Computed values

Calculations on PtCuAl3 intermetallic (P3m1) with PET-OMat-S (machine-learned potential) yield a heat of formation of -0.6 eV per atom.

As measured, MgCN2 (R-3m) has a formation enthalpy of -60.3 kcal/mol (298 K). Calculations on MgCN2 (I-42d) with r2SCAN meta-GGA yield a heat of formation of -0.7 eV per atom.

Calculations on Na2Mn(SO4)F2 (Cmcm) with r2SCAN meta-GGA yield a heat of formation of -2.2 eV per atom.

With r2SCAN+U, we obtain for nickel tin fluoride (NiSnF6) (R-3) a heat of formation of -2.6 eV per atom.

With HSE06 hybrid DFT, we obtain for AgAs2O6 (C2/m) a heat of formation of -0.9 eV per atom.

With r2SCAN meta-GGA, we obtain for VSCl (I4_1md) a heat of formation of -1.4 eV per atom.

With r2SCAN+rVV10, we obtain for potassium manganese oxide (KMnO2) (Pmmn) a heat of formation of -2.0 eV per atom.

With r2SCAN+rVV10, we obtain for LiBa2Sb3 (I4mm) a heat of formation of -1.0 eV per atom.

With HSE06 hybrid DFT, we obtain for CsCuO (Cmcm) a heat of formation of -1.0 eV per atom.

Calculations on BaZnO2 (I-42d) with r2SCAN meta-GGA yield a heat of formation of -2.2 eV per atom.

Calculations on Li2SrMg2Pt intermetallic (P-3m1) with r2SCAN meta-GGA yield a heat of formation of -0.4 eV per atom.

With r2SCAN meta-GGA, we obtain for lanthanum rhodium silicide (LaRhSi) (P2_13) a heat of formation of -1.1 eV per atom.

With r2SCAN+rVV10, we obtain for cesium lithium yttrium iodide (Cs2LiYI6) (Fm-3m) a heat of formation of -1.7 eV per atom.

With r2SCAN+rVV10, we obtain for Rb6OSe2 (P-3) a heat of formation of -1.2 eV per atom.

Calculations on fluorite-type PtGa2 (Fm-3m) with GGA-PBEsol yield a heat of formation of -0.6 eV per atom.

With HSEsol, we obtain for ThTe2Se (P2_1/m) a heat of formation of -1.3 eV per atom.